First-principles data

Within HSE06, CuHf2V6O18 (P-1) is found to have a unit cell volume of 344.8 Å³ and a number of atoms in the cell of 27. Within PBE, Hf2ZrTiO8 (Amm2) is found to have a unit cell volume of 267.3 Å³, a number of atoms in the cell of 24 and a volume per atom of 11.14 Å³. Within EAM (force field), Ta3W4Mo (P4/mmm) is found to have a unit cell volume (Z = 1) of 132.3 Å³. Within r²SCAN+rVV10, Ca2InN (P63/mmc) is found to have a unit cell volume (Z = 2) of 181.3 Å³ and a volume per atom of 22.66 Å³. GdB2 (P6/mmm) was studied in r2SCAN, where its unit cell volume equals 37.32 Å³, its number of formula units Z equals 1 and its volume per atom equals 12.44 Å³. Within r²SCAN+rVV10, K2NaCaBr5 (Cmc21) is found to have a unit cell volume of 1151 Å³, a number of formula units Z of 4 and a volume per atom of 31.97 Å³. Within SevenNet-l3i5 (machine-learned potential), ScTiO (P4/nmm) (remark: doubtful: it relaxed to a cell whose proportions differ from the given one's by over 8%) is found to have a unit cell volume of 80.94 Å³ and a number of atoms in the cell of 6. CuV2O6 (P21/c) was studied in HSE06, where its unit cell volume (18 atoms) equals 242.1 Å³. Within PBEsol, BaSrCl4 (R-3m) is found to have a unit cell volume (hexagonal axes) of 530.2 Å³ and a number of formula units Z of 3. CaMgAl2O5 (Cm) was studied in PBEsol, where its unit cell volume equals 382.2 Å³ and its number of formula units Z equals 4. MgAl2SiO6 (R-3) was studied in r2SCAN, where its unit cell volume (hexagonal axes, 60 atoms) equals 510.6 Å³. Se2I (C2/m) was studied in r²SCAN+D3(BJ), where its unit cell volume (12 atoms) equals 378.0 Å³. CaMgSe2 (P4/mmm) was studied in vdW-DF-C09, where its unit cell volume equals 92.74 Å³, its number of atoms in the cell equals 4 and its volume per atom equals 23.19 Å³. Within PBEsol, trirutile CoSb2O6 is found to have a unit cell volume of 203.6 Å³, a number of atoms in the cell of 18 and a volume per atom of 11.31 Å³. Within r2SCAN, VCoSb (F-43m) is found to have a unit cell volume (12 atoms) of 196.3 Å³. Ca2MgNi2 (Immm) was studied in PBEsol, where its unit cell volume equals 202.7 Å³, its number of formula units Z equals 2 and its volume per atom equals 20.27 Å³. 2H-GaSb was studied in PET-OMat-S (machine-learned potential), where its unit cell volume (Z = 2) equals 120.1 Å³. W3GeSi5 (Fmm2) was studied in PBE, where its unit cell volume equals 503.7 Å³, its number of formula units Z equals 4 and its volume per atom equals 13.99 Å³. Nb2Ta2CN3 (Pm) was studied in SevenNet-l3i5 (machine-learned potential), where its unit cell volume (8 atoms) equals 89.00 Å³. SnGeSi2O8 (Pmmm) was studied in rigid-ion Morse (force field), where its unit cell volume equals 114.2 Å³ and its number of atoms in the cell equals 12. Within r2SCAN, YBiO2F2 (P-4m2) is found to have a unit cell volume (Z = 1) of 84.33 Å³. Within r2SCAN, Li4SiSb3 (Im-3m) is found to have a unit cell volume (16 atoms) of 313.3 Å³. Y2AuIr (Fm-3m) was studied in PBEsol, where its unit cell volume equals 332.2 Å³, its number of atoms in the cell equals 16 and its volume per atom equals 20.76 Å³. La2PtNiB2N2 (P-4m2) was studied in SCAN, where its unit cell volume equals 108.1 Å³ and its number of atoms in the cell equals 8. NbRh7 (Fm-3m) was studied in r2SCAN, where its unit cell volume (Z = 4) equals 451.1 Å³ and its volume per atom equals 14.10 Å³. Mg2La3YO8 (Amm2) was studied in r2SCAN, where its unit cell volume (Z = 2) equals 368.0 Å³. Within r2SCAN, CsTcH8 (C2/m) is found to have a unit cell volume (40 atoms) of 610.0 Å³. Within PBE+D3(BJ), α-Bi2SeO5 is found to have a unit cell volume (64 atoms) of 1033 Å³. Within r²SCAN+rVV10, CsLuZnSe3 (Cmcm) is found to have a unit cell volume of 689.3 Å³ and a number of formula units Z of 4. Within PET-MAD-S 1.6 (machine-learned potential), anti-CdCl2-type Cs2O (remark: doubtful: it relaxed to a cell whose proportions differ from the given one's by over 8%) is found to have a unit cell volume (hexagonal axes) of 295.0 Å³ and a number of atoms in the cell of 9. Ga2AlAsP2 (C222_1) was studied in rev-vdW-DF2, where its unit cell volume (Z = 4) equals 521.1 Å³. GaAl3As2Sb2 (Pm) was studied in PBEsol, where its unit cell volume equals 207.1 Å³, its number of atoms in the cell equals 8 and its volume per atom equals 25.88 Å³.